Calculated properties

At the WC level, Fe2CrCSn (space group P4/mmm) (remark: doubtful: it includes the strain energy of another functional's geometry) shows a formation energy from the elements of 0.02 eV per atom.
According to r2SCAN+U, Mg14CoMnO16 (space group P4/mmm) has a formation energy from the elements of -2.86 eV per atom.
According to DFT-r2SCAN, Ca2SnGe (space group Amm2) has a formation energy from the elements of -0.73 eV per atom.
At the DFT-r2SCAN level, Li2EuGeO4 (space group I-42m) shows a formation energy from the elements of -2.40 eV per atom.
At the r2SCAN+rVV10 level, Bi2Sn3Te2S4 (space group R-3m) shows a formation energy from the elements of -0.38 eV per atom.
According to DFT-r2SCAN, LaNdN2 (space group R-3m) has a formation energy from the elements of -1.55 eV per atom.
According to DFT-r2SCAN, K4ZnW3O12 (space group P-1) has a formation energy from the elements of -2.31 eV per atom.
At the r2SCAN+rVV10 level, VSn2PtS8 (space group P-3m1) shows a formation energy from the elements of -0.65 eV per atom.
According to r2SCAN+U, CaNi2F6 (space group P-31m) has a formation energy from the elements of -2.94 eV per atom.
According to r2SCAN+rVV10, Rb2Nd2ZrSe6 (space group C2/m) has a formation energy from the elements of -1.88 eV per atom.
At the DFT-HSE06 level, Rb2MoF4Br2 (space group I4/mmm) shows a formation energy from the elements of -2.34 eV per atom.
At the r2SCAN+rVV10 level, TbZrSb (space group I4/mmm) shows a formation energy from the elements of -0.96 eV per atom.
According to DFT-r2SCAN, a random substitutional alloy of Rh0.5Co0.5Al (space group Pm-3m) has a formation energy from the elements of -0.83 eV per atom.
At the PET-OMat-S (machine-learned potential) level, ScGaAl2N4 (space group P3m1) shows a formation energy from the elements of -1.22 eV per atom.
At the DFT-r2SCAN level, NaCaLaBr6 (space group P3) shows a formation energy from the elements of -2.29 eV per atom.
At the r2SCAN+rVV10 level, germanium(II) sulfide (space group Cmcm) shows a formation energy from the elements of -0.27 eV per atom. In experiments on GeS (orthorhombic, Pnma), the formation enthalpy is -69 kJ/mol, or -0.358 eV/atom.